compound & space group & functional & result \\
\hline
Zn3NiS5 & Pmn21 & r²SCAN+rVV10 & E_form -0.75 eV atom⁻¹ \\
cerium monosilicide & Pnma & r²SCAN+D4 & site-resolved spin magnetic moment of Ce 1.04 Bohr magnetons \\
Na2Mg2FeH8 & Pbam & DFT (r2SCAN) & distance between the nearest iron and hydrogen atoms 1.57 Å; distance between the nearest magnesium and hydrogen atoms 1.91 Å; distance between the nearest sodium and hydrogen atoms 2.31 Å \\
NaCaLuH6 & P-6 & hybrid DFT (HSE06) & calculated band gap 4.24 eV \\